Computed values

Compound	Symmetry	Method	Result
ZrHfNbN$_3$	P3m1, trigonal	PBEsol+DMFT	Sommerfeld constant 5.028 mJ/(mol K²)
Ba$_6$Pd$_2$As	C2/m, monoclinic	r2SCAN+rVV10	convex hull distance ΔE$_{hull}$ 53 meV per atom; energy of cohesion 3.42 eV atom⁻¹; density of states at the Fermi energy 0.47 per eV per atom; γ$_{bare}$ 9.90 mJ/(mol K²); density ρ 4.28 g/cm³